DFT results

* GdHS (P-6m2): r²SCAN ab-plane effective electron mass 0.38 m_e, m_e*[001] 0.68 m_e
* monoclinic Cd₃Cl₂O₂(001) surface (No. 14), 6.0 Å film: DFT-LDA theoretical bandgap 1.61 eV
* tetragonal HgK₂O₂ (No. 139), electrons: HSE06 + spin-orbit coupling maximum power factor divided by relaxation time at room temperature 19 ×10¹⁰ W/(m K² s), maximum power factor divided by relaxation time at 600 K 36 ×10¹⁰ W/(m K² s), maximum power factor divided by relaxation time at 900 K 52 ×10¹⁰ W/(m K² s)
* orthorhombic BaIn₇Mg₅ (No. 44): r²SCAN wavelength of the reflectance dip 670 nm, reflectivity at the bottom of the spectral dip 72 %